DFT results

Task: estimate the DFT (r2SCAN) result for PbHgCdO4 (Pmc2_1).
Answer: magnetic moment per formula unit 0.00 μB

Task: estimate the DFT (PBE) result for VFe5Co4 (P4/mmm) (remark: doubtful; another spin order may be lower).
Answer: magnetic moment per formula unit 13.64 μB

Q: What does DFT (r2SCAN) give for NaBa2IO6 (Fm-3m)?
A: The magnetic moment per formula unit is 0.00 μB.

Q: What does DFT (r2SCAN) give for HfVAl (R-3m)?
A: The magnetic moment per formula unit is 0.34 μB.

Task: estimate the DFT (r2SCAN) result for Ga4GeC4 (P6_3mc).
Answer: magnetic moment per formula unit 0.00 μB

Q: What does DFT (r2SCAN) give for Sr2Mn2As2O (P-4m2)?
A: The magnetic moment per formula unit is 0.00 μB.

Task: estimate the DFT (r2SCAN) result for Sc14Hf3Zn31 (P3m1) (remark: the magnetic order is undecided).
Answer: magnetic moment per formula unit 1.28 μB

Task: estimate the DFT (PBE) result for FeHfTe (F-43m).
Answer: magnetic moment per formula unit 0.00 μB

Q: What does r2SCAN+rVV10 give for Zr2Co2Zn (Immm)?
A: The magnetic moment per formula unit is 0.00 μB.

Q: What does DFT (PBE) give for FeBC (P6_3mc) (remark: another spin order may be lower)?
A: The magnetic moment per formula unit is 2.63 μB.

Q: What does hybrid DFT (HSE06) give for LaCoPtSi2 (P4/nmm) (remark: another spin order may be lower)?
A: The magnetic moment per formula unit is 0.76 μB.

Task: estimate the DFT (r2SCAN) result for TiTa2W8 (C2/m).
Answer: magnetic moment per formula unit 0.00 μB

Task: estimate the r2SCAN+U result for Cs2PdNp3O12 (R-3m).
Answer: magnetic moment per formula unit 1.00 μB

Q: What does DFT (PBEsol) give for NiPtPdCu (F-43m) (remark: another spin order may be lower)?
A: The magnetic moment per formula unit is 1.30 μB.

Q: What does DFT (r2SCAN) give for MgTa2Mn (P4/nmm) (remark: the magnetic order is undecided)?
A: The magnetic moment per formula unit is 0.27 μB.

Q: What does r2SCAN+U+rVV10 give for TlVCl4 (I4_1/amd)?
A: The magnetic moment per formula unit is 0.00 μB.